DFT results

trigonal Hf2Pt2Se7Te (P3m1) | LDA | cell volume: 266.1 Å³ | number of formula units Z: 1 | volume per atom: 22.18 Å³
hexagonal Ti2WC3 (P63/mmc) | r2SCAN | cell volume (Z = 2): 121.3 Å³
tetragonal InGaAl8N10 (P4/m) | LDA | cell volume: 174.1 Å³ | number of formula units Z: 1
Lu2CSe (P63/mmc) | r²SCAN+rVV10 | cell volume: 147.0 Å³ | number of atoms in the cell: 8
orthorhombic YZn2AlGa (Pma2) | PBEsol | cell volume: 354.5 Å³ | number of atoms in the cell: 20 | volume per atom: 17.72 Å³
hexagonal LiReN2 (P63/mmc) | HSE06 | cell volume: 72.32 Å³ | number of atoms in the cell: 8
Pd2Ni3 (I4/mmm) | PBE | cell volume: 127.6 Å³ | number of formula units Z: 2
CdZnS2 (P3m1) | PBEsol | cell volume: 87.84 Å³ | number of formula units Z: 1
L10-ordered MnGa | PBEsol | cell volume: 25.87 Å³ | number of formula units Z: 1
hexagonal HfCuGe (P63/mmc) | PET-OMat-S (machine-learned potential) | cell volume: 97.39 Å³ | number of atoms in the cell: 6 | volume per atom: 16.23 Å³
Cd2Zn3O5 (Cm) | PET-MAD-S 1.6 (machine-learned potential) | cell volume: 266.7 Å³ | number of formula units Z: 2 | volume per atom: 13.33 Å³
rhombohedral Ti2TaGa2C2 (R-3m) | r2SCAN | cell volume (hexagonal axes): 286.4 Å³ | number of formula units Z: 3
rhombohedral PbFe2TiO6 (R3) | CHGNet 0.3.0 (machine-learned potential) | cell volume (hexagonal axes): 359.6 Å³ | number of formula units Z: 3 | volume per atom: 11.99 Å³
orthorhombic WO2I2·H2O (Pmn21) | r²SCAN+rVV10 | cell volume (Z = 2): 296.6 Å³
NiGe (P213) | r²SCAN+SOC | cell volume: 102.0 Å³ | number of atoms in the cell: 8
orthorhombic Bi2CuO2Br3 (Imm2) | r²SCANh | cell volume (16 atoms): 344.5 Å³
orthorhombic PtGeO (Pca21) | MACE-MPA-0 (machine-learned potential) | cell volume (12 atoms): 174.8 Å³
In5Ga3Sb4As4 (R3m) | PET-MAD-S 1.6 (machine-learned potential) | cell volume (hexagonal axes, 48 atoms): 1414 Å³
orthorhombic AlAsO4 (aluminium arsenate) (Cmcm) | r2SCAN | cell volume (24 atoms): 251.0 Å³
tetragonal Li2ZnSnTe4 (I-4) | r2SCAN | cell volume (Z = 2): 505.3 Å³
hexagonal PtPd3Ge2 (P-6m2) | PET-OMat-S (machine-learned potential) | cell volume: 92.84 Å³ | number of atoms in the cell: 6
Ga2SeS (P3m1) | MACE-MPA-0+D3(BJ) (machine-learned potential) | cell volume (16 atoms): 378.0 Å³
MoP (P-6m2) | PBE | cell volume: 29.11 Å³ | number of atoms in the cell: 2
Cs2S2O3 (P21/c) | r2SCAN | cell volume (Z = 4): 677.6 Å³ | volume per atom: 24.20 Å³